Simulation summary

compound & space group & functional & result \\
\hline
LaB2O4Cl & P-1 & r²SCAN & elastic constant (C24) -13.4 GPa; elastic constant (C25) -1.6 GPa; elastic constant (C26) -3.8 GPa; elastic constant (C34) 3.5 GPa; elastic constant (C35) 0.1 GPa; elastic constant (C36) 8.9 GPa \\
C12H12CoN10O10S2 & P-1 & r2SCAN+rVV10 & elastic constant (C45) -1.8 GPa; elastic constant (C46) -2.7 GPa; elastic constant (C56) -1.0 GPa \\
InAlF4 & C2/c & r²SCAN & elastic constant (C44) 56.5 GPa; elastic constant (C55) 19.2 GPa; elastic constant (C66) 34.0 GPa; elastic constant (C15) 15.5 GPa; elastic constant (C25) 2.5 GPa; elastic constant (C35) -15.7 GPa \\
CuO$_6$TeZn$_2$ & P2$_1$/c & r²SCAN & elastic constant (C11) 241 GPa; elastic constant (C12) 137 GPa; elastic constant (C13) 114 GPa; elastic constant (C22) 329 GPa; elastic constant (C23) 103 GPa; elastic constant (C33) 132 GPa \\